r2SCAN run on Li₂V(AsO₄)(CO₃) (P2₁/m, monoclinic) finished: net magnetization = 0.0 μB/atom
r²SCAN+U run on rhombohedral cerium oxyfluoride finished: net magnetization = 0.3 μB/atom
r²SCAN+U+rVV10 run on FeSi₂O₆ (C2/c, monoclinic) finished: net magnetization = 0.0 μB/atom
r2SCAN run on La-Co-Cu compound La₄Co₂Cu (Cmcm, orthorhombic) finished: net magnetization = 0.0 μB/atom